First-principles data

Task: estimate the r²SCANh result for chalcopyrite CuGaS2 in I-42d (remark: of the electrons alone, at long wavelengths).
Answer: index of refraction (n) 2.58 and n_max − n_min 0.00716
When it is measured, the refractive index is 2.67 (chalcopyrite) and the size of the birefringence is 0.0057 (ne < no).

Q: What does r²SCAN, of the electrons alone, at long wavelengths give for Ti3Po2O10 in #1?
A: The index of refraction (n) is 2.484 and the n_max − n_min is 0.222.

Task: estimate the HSE06+D3 result for dolomite calcium magnesium dicarbonate in #148 (remark: of the electrons alone, at long wavelengths).
Answer: index of refraction (n) 1.61 and n_max − n_min 0.165
In experiments on CaMg(CO3)2 (R-3), the refractive index is 1.62 (dolomite, at 589 nm, mean of principal indices) and the size of the birefringence is 0.179 (dolomite, at 589 nm, uniaxial negative).

Task: estimate the r²SCAN, of the electrons alone, at long wavelengths result for Ruddlesden–Popper Ba3Zr2O7.
Answer: index of refraction (n) 2.065 and n_max − n_min 0.016

Q: What does DFT (r2SCAN) give for α-Al2O3 in R-3c (on the r2SCAN+rVV10 structure) (remark: of the electrons alone, at long wavelengths)?
A: The index of refraction (n) is 1.75 and the n_max − n_min is 0.00890.
As measured, it has a refractive index of 1.76 (sapphire, birefringent) and a size of the birefringence of 0.0081 (sapphire, single crystal, at 600 nm).